Computed values

- tetragonal SnSiO4 (space group I41/amd): r²SCAN+rVV10 magnetic moment 0.00 μB/formula unit
- CoNiB (space group Ima2): DFT-PBE (remark: other calculations of this phase find no net moment) magnetic moment 0.58 μB/formula unit
- tetragonal LaSbS (space group P4/nmm): rev-vdW-DF2 magnetic moment 0.00 μB/formula unit
- C1b MnNiSb: rev-vdW-DF2 magnetic moment 4.00 μB/formula unit
- Co2Pd (space group I4/mmm): DFT-r2SCAN magnetic moment 4.30 μB/formula unit
- trigonal LiRaLaCl6 (space group P3): r²SCAN+rVV10 magnetic moment 0.00 μB/formula unit
- CaLu4ON4 (space group I4/mmm): DFT-r2SCAN magnetic moment 0.00 μB/formula unit
- monoclinic HfMoSb4 (space group Cm): HSEsol magnetic moment 0.00 μB/formula unit
- Heusler LuNi2Sn: DFT-PBE magnetic moment 0.00 μB/formula unit
- trigonal LiRhCu (space group P3m1): DFT-PBE magnetic moment 0.00 μB/formula unit
- trigonal NbVSSe3 (space group P3m1): TM (remark: another spin order may be lower) magnetic moment 0.85 μB/formula unit
- tetragonal FeRhPd (space group P4/nmm): DFT (LDA) (remark: another spin order may be lower) magnetic moment 2.82 μB/formula unit
- cubic KMnFeF6 (space group F-43m): DFT-PBE magnetic moment 0.00 μB/formula unit
- tetragonal MnCrN2 (space group P4/mmm): DFT-r2SCAN magnetic moment 0.00 μB/formula unit
- orthorhombic Li2NiP2 (space group Immm): DFT-r2SCAN magnetic moment 0.00 μB/formula unit
- Nb2Co3Ag (space group R-3m): MS2 (remark: another spin order may be lower) magnetic moment 4.91 μB/formula unit
- K2NiTe2 (space group Immm): r²SCAN+rVV10 magnetic moment 0.00 μB/formula unit
- monoclinic NaNiTiCl7 (space group C2/m): DFT-PBE magnetic moment 1.0 μB/formula unit
- C40 chromium disilicide (space group P6222): r²SCANh magnetic moment 0.00 μB/formula unit
- tetragonal Ta3W13SnSb (space group I4mm): DFT-r2SCAN magnetic moment 0.00 μB/formula unit
- tetragonal Be5Al3B4 (space group P-4m2): DFT-PBE magnetic moment 0.00 μB/formula unit
- RbGaCl4 (space group Pnma): r²SCAN+rVV10 magnetic moment 0.00 μB/formula unit
- trigonal InAl2F9 (space group P-3c1): DFT-r2SCAN magnetic moment 0.00 μB/formula unit
- monoclinic FeMnB8 (space group P2/m): WC magnetic moment 0.46 μB/formula unit